Computed values

PBEsol+DMFT predicts that Ni4PdPt3 (#25) has a Sommerfeld constant of 77.048 mJ/(mol K²). PBEsol+DMFT gives Ga2Pd4ScZn (#123) (ordered, space group P4/mmm, 67% unlike pairs) a Sommerfeld constant of 6.832 mJ/(mol K²). PBEsol+DMFT gives CuNi4Pt3 (#139) a Sommerfeld constant of 55.440 mJ/(mol K²). PBEsol+DMFT gives Mn8Pd (#139) (fixed PdNi8 cell) a Sommerfeld constant of 49.140 mJ/(mol K²). PBEsol+DMFT gives CoIr12Ru2 (#87) a Sommerfeld constant of 40.30 mJ/(mol K²). PBEsol+DMFT predicts that CoNZn3 (#123) (+2% [001] uniaxial strain, lateral dimensions fixed) has a Sommerfeld constant of 11.140 mJ/(mol K²). PBEsol+DMFT predicts that Cu3NiPdSc (#160) (under biaxial strain of +0.5% in the (0001) plane) has a Sommerfeld constant of 5.652 mJ/(mol K²). PBEsol+DMFT gives CoGe3Pr (#107) a Sommerfeld constant of 4.380 mJ/(mol K²). PBEsol+DMFT gives Fe2VW (#123) a Sommerfeld constant of 5.604 mJ/(mol K²). PBEsol+DMFT gives CGaHfNb (#6) a Sommerfeld constant of 3.916 mJ/(mol K²). PBEsol+DMFT gives NbAl (Cmmm) a Sommerfeld constant of 2.370 mJ/(mol K²). PBEsol+DMFT predicts that Mn3Co (P63/mmc) has a Sommerfeld constant of 20.412 mJ/(mol K²). PBEsol+DMFT predicts that CrIrTe (#63) (+3.6% shear deformation between [010] and [001]) has a Sommerfeld constant of 3.444 mJ/(mol K²). PBEsol+DMFT predicts that Fe3RhTa4 (#123) (+2.25% shear deformation between [100] and [001]) has a Sommerfeld constant of 66.952 mJ/(mol K²). PBEsol+DMFT predicts that Ni2Ru3 (#166) has a Sommerfeld constant of 25.405 mJ/(mol K²). PBEsol+DMFT predicts that a (1 1 0)-oriented surface of MgRh2Si (#225) (4.2 Å thick film) has a Sommerfeld constant of 4.204 mJ/(mol K²). PBEsol+DMFT predicts that Au2Co2InSb (#187) has a Sommerfeld constant of 24.276 mJ/(mol K²). PBEsol+DMFT gives Al3PtRu2 (#123) (under an applied pressure of 10 GPa) a Sommerfeld constant of 5.208 mJ/(mol K²). PBEsol+DMFT gives Ge4HfMo (#12) a Sommerfeld constant of 4.356 mJ/(mol K²). PBEsol+DMFT gives AuCaCoGeSi (#44) (superlattice with a 1 + 1 repeat) a Sommerfeld constant of 21.550 mJ/(mol K²). PBEsol+DMFT gives Ir4NiCu (P3m1) (on the lattice of Co4NiCu) a Sommerfeld constant of 11.664 mJ/(mol K²). PBEsol+DMFT gives Ir3Ni3Ge2Si (P-62m) a Sommerfeld constant of 12.789 mJ/(mol K²). PBEsol+DMFT gives B2Fe5Ga (#140) a Sommerfeld constant of 124.40 mJ/(mol K²). PBEsol+DMFT gives a (1 0 1)-oriented surface of palladium(II) sulfide (PdS) (#131) (6.0 Å thick film) a Sommerfeld constant of 1.734 mJ/(mol K²).